- Sr2Ru2O7 in Fd-3m: r2SCAN (remark: has imaginary modes) phonon ω_min (imaginary modes negative) -226 cm-1
- ZnSnSb2 (110) (I-42d) on top of FeSe2 (001) (Pnnm): r2SCAN+rVV10 work of separation 0.95 J/m2, closest atomic contact across the interface 2.47 Å, interfacial dipole energy -0.34 eV
- karrooite (Ti2MgO5) in Cmcm, (1 0 0)-oriented surface, Ti2MgO5 termination above Ti2MgO5: r2SCAN specific surface energy 1.03 J/m2
- rhombohedral DyTlTe2(10-14) surface in R-3m, Te termination above TlDy, from the bulk band edges: r2SCAN+rVV10 (remark: 4f levels left out) conduction band minimum below the vacuum level 3.31 eV
- tetragonal InPt5Ni2La2 in P4/mbm: r2SCAN size of the Ni NMR quadrupolar coupling C_Q 13.9 MHz, frequency of the uppermost Ni NQR line 7.80 MHz, In-site V_zz -3.19 ×10²¹ V/m², indium electric field gradient (EFG) asymmetry parameter 0.00, size of the In NMR quadrupolar coupling C_Q 59.6 MHz, frequency of the uppermost In NQR line 9.94 MHz
- rhombohedral PdSrBr6 in R-3, -1% uniaxial strain along [1-100]: LDA volume per atom 27.6 Å^3/atom
- PbZrO3 in Pbam, F on O's site, site 4g at 0.2 0.9 0, in the growth that favours it most: r2SCAN with HSE06 band edges (remark: further charges may be stable) energy of defect formation with the Fermi level at the gap centre 0.05 eV
- Na3U2TiN6 in C2/m: r2SCAN first-neighbor distance r(Ti–N) 2.15 Å, first-neighbor distance r(U–N) 2.21 Å, first-neighbor distance r(Na–N) 2.55 Å
- orthorhombic Pt6NiTa in Fmmm: r2SCAN Ta-site V_zz 11.0 ×10²¹ V/m², size of the Ta NMR quadrupolar coupling C_Q 845 MHz, frequency of the uppermost Ta NQR line 180 MHz, Ni-site V_zz -4.26 ×10²¹ V/m²
- hexagonal AlSc4C2Sb in P-6m2: r2SCAN D(E_F) 0.27 per eV per atom
- hexagonal ZrO, face: (1 0 1): LDA minimum surface energy among terminations of the (101) plane 1.92 J/m2, (101) work function for the energetically most favorable termination 3.44 eV
- monoclinic SnBaO2 in P2_1/c: r2SCAN + SOC thermoelectric power of the undoped crystal at 900 K with density-of-states scattering -566 uV/K
- Ca2CoNi2As3 in Immm: r2SCAN total magnetic moment per atom 0.09 Bohr magnetons per atom
- monoclinic PtF5 in P2_1/c: r2SCAN+rVV10 abs(m_spin) on Pt (SOC) 0.23 Bohr magnetons, spin contribution to the total magnetic moment with SOC 0.68 μB per formula unit
- orthorhombic Y2CaO4(1 0 0) surface in Pnma, half a layer of Ca termination above O, O, Y, YO, O, O, YO, Y, O, O, 2 Ca and O, from the bulk band edges: HSE06 surface IP 5.28 eV
- monoclinic FeSmGe2O7 in P2_1/c: r2SCAN+U shifted to the HSE06 gap long-wavelength refractive index 1.90, ion-clamped dielectric constant 3.61, index of refraction at 589 nm 1.94, birefringence in the long-wavelength limit 0.093, 589 nm birefringence 0.105, Abbe number V_d 31
- tetragonal Ag2BaSe2 in I4/mmm: r2SCAN+rVV10 average Ag Bader charge 0.25 e, average Ba Bader charge 1.44 e, average Se Bader charge -0.97 e
- orthorhombic ReLi3H6 in Cmc2_1: r2SCAN shifted to the HSE06 gap long-wavelength refractive index 2.21, ion-clamped dielectric constant 4.88, index of refraction at 589 nm 2.33, birefringence in the long-wavelength limit 0.066, 589 nm birefringence 0.103, absorption threshold for vertical transitions at α = 1 μm⁻¹ 3.02 eV
- orthorhombic BaGe2: r2SCAN+rVV10 total magnetic moment per atom 0.00 Bohr magnetons per atom
- monoclinic HgSn2Pb2S5 in Cm, +1.5% biaxial strain in the (010) plane, other dimensions held: PBEsol (remark: without LO-TO splitting) top zone-centre optical mode 306 cm-1
- triclinic Cr2CuBaO8 in P-1: r2SCAN elastic stiffness C45 2.2 GPa, elastic stiffness C46 -0.7 GPa, elastic stiffness C56 -15.6 GPa
- alpha-AlCaF5(1 0 -2) surface in C2/c, F termination above CaAlF3, from the bulk band edges: HSE06 conduction band minimum below the vacuum level 0.06 eV
- BaLaCuTeS2 in Cmcm: HSE06 + SOC Seebeck coefficient S_a of the undoped material at 900 K 110 uV/K, intrinsic S_bb(900 K) -958 uV/K, intrinsic S_cc(900 K) -276 uV/K
- kesterite-type ZnAg2GeSe4, Tm substitutional on Ag, 2c position, (x, y, z) = (0, 0.5, 0.25): r2SCAN with HSE06 band edges (remark: further charges may be stable) PL band width W(300 K) for hole capture by the 0 state 0.33 eV
- tetragonal La4Ge2Sb in I-42d: r2SCAN B_0 52 GPa
- monoclinic Ta5Ge in Cm: r2SCAN calculated E_g 0.00 eV
- tetragonal Ti2Cu2La2Ra2O11 in P4/mmm: r2SCAN electron effective mass in the ab plane 0.64 m₀
- tetragonal HfFeMnSi2(1 0 0) surface in I-4m2, 3.7 Å film: HSE06 calculated E_g 0.00 eV
- monoclinic Rh2GaBiS6 in P2_1/m: r2SCAN + SOC (remark: The undoped crystal's own electrons and holes change the coefficient by 10 μV/K or more up to 10¹⁸ per cm³ at 600 K and up to 10¹⁹ at 900 K, and the second set's often at heavier doping and lower temperature too. Those values hang on the gap, and on giving electrons and holes the same relaxation time. r2SCAN usually makes a gap too narrow. HSE06 gives these bands a gap of 1.55 eV) S (undoped, 600 K) -83 uV/K, S (undoped, 900 K) -52 uV/K
- beta-SrCN2, nitrogen self-interstitial (N_i): r2SCAN with HSE06 band edges (0/1+) defect level above the top of the valence band 1.00 eV, donor ionization energy (0/1+) 3.38 eV, acceptor ionization energy (1-/0) 1.99 eV, (1-/0) defect level below the bottom of the conduction band 2.39 eV, (2-/1-) defect level above the top of the valence band 3.51 eV, (2-/1-) defect level below the bottom of the conduction band 0.87 eV
- C9H10N2S in P-1: r2SCAN+rVV10 formation enthalpy -0.03 eV per atom
- rhombohedral Al4Co2Mn(01-12) surface in R-3m, half a layer of Mn termination above Al: r2SCAN vertical relaxation of surface manganese (negative towards the centre of the slab) -0.12 Å